MgSbF6 (R-3) by r2SCAN -> average Bader volume of Mg 4.5 Å3, average Bader volume of Sb 11.4 Å3, average Bader volume of F 15.8 Å3
La2Ga3 (Cmce) by r2SCAN -> mean atomic volume 24.5 Å^3/atom
CsGdCdSe3 (Cmcm) by r²SCAN+rVV10 -> TN 3.5 K, magnetic ordering temperature in the mean-field approximation 8.6 K, ΘCW -8.6 K, bandwidth of spin-wave excitations 0.63 meV, maximum magnon velocity 0.35 km/s
PtBe5 (F-43m) by r2SCAN -> compression modulus 174 GPa